Formula, Symmetry, Method, Calculated band gap [eV]
MgGdRbTe3, Cmcm, DFT-HSE06, 2.37
CrInF6, R-3, RS-DDH, 7.27